Calculated properties

B20 PtAl (space group P213) (+1% uniaxial strain along [110]) was studied in r2SCAN meta-GGA, where its mean atomic volume equals 15 Å³/atom.

Nb2Pd (space group Fmmm) (+0.5% biaxial strain in the (100) plane) was studied in PET-MAD-S 1.6 (machine-learned potential), where its mean atomic volume equals 17 Å³/atom.

Within DFT (PBEsol), rhombohedral TaNbV₂C₃ (space group R3m, no. 160) is found to have a mean atomic volume of 11 Å³/atom.

monoclinic Ba₄SnSiO₈ (space group Pm, no. 6) was studied in r2SCAN meta-GGA, where its mean atomic volume equals 19 Å³/atom.

Within MACE-MPA-0 (machine-learned potential), MgCdSe2 (space group P-4m2) is found to have a mean atomic volume of 29 Å³/atom.

orthorhombic Cd₂LaRh (space group Cmcm, no. 63) (+2% axial strain in the [010] direction) was studied in DFT (PBEsol), where its mean atomic volume equals 22 Å³/atom.

monoclinic Sr₂GeO₂Te₂ (space group C2/m, no. 12) was studied in MACE-MPA-0 (machine-learned potential), where its mean atomic volume equals 24 Å³/atom.

Within DFT (PBEsol), tetragonal LaPtGaN (space group P4/nmm, no. 129) (+1.2% axial strain in the [100] direction) is found to have a mean atomic volume of 17 Å³/atom.